At the r2SCAN+rVV10 level, rhombohedral ordered Sc₀.₂In₀.₆Ga₀.₂N in R3m, No. 160 shows a cell volume (hexagonal axes) of 432.0 Å³ and a number of atoms in the cell of 30.
According to r2SCAN meta-GGA, Co2PtSi4 in R-3m has a unit cell volume (hexagonal axes, Z = 3) of 279.5 Å³.
At the r2SCAN meta-GGA level, monoclinic In₂Ga₂AlN₅ in C2, No. 5 shows a cell volume V of 254.3 Å³ and a number of formula units Z of 2.
According to SevenNet-0 (machine-learned potential), B2 BePd in Pm-3m has a unit cell volume (2 atoms) of 22.71 Å³ and a volume per atom of 11.35 Å³.
According to r2SCAN+rVV10, triclinic C₁₁H₁₆O₅ in P-1, No. 2 has a volume of the unit cell of 527.4 Å³, a number of atoms in the cell of 64 and a volume per atom of 8.240 Å³.
At the EAM (force field) level, MoNi5 in Cmmm shows a volume of the conventional unit cell of 137.7 Å³ and a number of formula units Z of 2.
According to DFT (PBEsol), monoclinic ordered CaIn₁.₅Ga₀.₅Te₄ in Pm, No. 6 has a conventional cell volume (14 atoms) of 451.5 Å³ and a volume per atom of 32.25 Å³.
At the rVV10 level, orthorhombic chromous orthosilicate in Fddd, No. 70 shows a cell volume of 622.7 Å³ and a number of atoms in the cell of 56.